Task: estimate the PBEsol with the coupling to phonons result for the Ti-Ru compound Ti2Ru (I4/mmm, #139).
Answer: Sommerfeld constant γ 9.52 mJ/(mol K²)

Task: estimate the PBEsol with the coupling to phonons result for BaZr2P3 (P-3m1).
Answer: Sommerfeld constant γ 6.15 mJ/(mol K²)

Task: estimate the PBEsol with the coupling to phonons result for YRhGeH (P4/nmm, #129).
Answer: Sommerfeld constant γ 5.47 mJ/(mol K²)

Q: What does PBEsol with the coupling to phonons give for the Au-Pb-Bi compound AuPbBi (F-43m, #216)?
A: The Sommerfeld constant γ is 4.03 mJ/(mol K²).

Q: What does PBEsol with the coupling to phonons give for LaPdHg (P-62m)?
A: The Sommerfeld constant γ is 7.56 mJ/(mol K²).

Task: estimate the PBEsol with the coupling to phonons result for TiPd2Pt (I4/mmm).
Answer: Sommerfeld constant γ 3.12 mJ/(mol K²)

Task: estimate the PBEsol with the coupling to phonons result for the Ba-Au-Tl compound Ba2AuTl (Fm-3m, #225).
Answer: Sommerfeld constant γ 10.88 mJ/(mol K²)

Q: What does PBEsol with the coupling to phonons give for Ti2NH (P3m1, #156)?
A: The Sommerfeld constant γ is 2.92 mJ/(mol K²).

Q: What does PBEsol with the coupling to phonons give for BaSrNb2O6 (Fm-3m)?
A: The Sommerfeld constant γ is 6.73 mJ/(mol K²).

Q: What does PBEsol with the coupling to phonons give for V3Re4Si (R-3m)?
A: The Sommerfeld constant γ is 18.49 mJ/(mol K²).

Task: estimate the PBEsol with the coupling to phonons result for SrPtSb-type BaPtAs.
Answer: Sommerfeld constant γ 8.52 mJ/(mol K²)

Q: What does PBEsol with the coupling to phonons give for the Ca-Hg-Ga compound Ca2HgGa (Fm-3m, #225)?
A: The Sommerfeld constant γ is 7.39 mJ/(mol K²).

Q: What does PBEsol with the coupling to phonons give for platinum zinc germanide (PtZnGe) (F-43m, #216)?
A: The Sommerfeld constant γ is 6.74 mJ/(mol K²).

Q: What does PBEsol with the coupling to phonons give for silver copper selenide (AgCuSe2) (P-4m2, #115)?
A: The Sommerfeld constant γ is 10.19 mJ/(mol K²).

Q: What does PBEsol with the coupling to phonons give for zirconium osmium phosphide (ZrOsP) (P-62m, #189)?
A: The Sommerfeld constant γ is 17.39 mJ/(mol K²).

Task: estimate the PBEsol with the coupling to phonons result for strontium gallium silicide (SrGaSi) (P6_3/mmc, #194).
Answer: Sommerfeld constant γ 6.72 mJ/(mol K²)

Q: What does PBEsol with the coupling to phonons give for calcium lanthanum antimonide (CaLa3Sb2) (I4mm, #107)?
A: The Sommerfeld constant γ is 20.13 mJ/(mol K²).

Task: estimate the PBEsol with the coupling to phonons result for CsCl-type ScRu.
Answer: Sommerfeld constant γ 5.60 mJ/(mol K²)

Task: estimate the PBEsol with the coupling to phonons result for the Hf-Nb-Ag compound Hf2Nb5Ag (P4/mmm, #123).
Answer: Sommerfeld constant γ 36.19 mJ/(mol K²)

Q: What does PBEsol with the coupling to phonons give for CuAl2-type Ta2Ni (I4/mcm, #140)?
A: The Sommerfeld constant γ is 11.33 mJ/(mol K²).

Q: What does PBEsol with the coupling to phonons give for AuTe2Br (Cmcm, #63)?
A: The Sommerfeld constant γ is 0.84 mJ/(mol K²).

Task: estimate the PBEsol with the coupling to phonons result for RaAg2 (P6/mmm).
Answer: Sommerfeld constant γ 2.99 mJ/(mol K²)

Q: What does PBEsol with the coupling to phonons give for CuAs (P63/mmc)?
A: The Sommerfeld constant γ is 3.50 mJ/(mol K²).

Task: estimate the PBEsol with the coupling to phonons result for Zr6OsPb2 (P-62m).
Answer: Sommerfeld constant γ 56.54 mJ/(mol K²)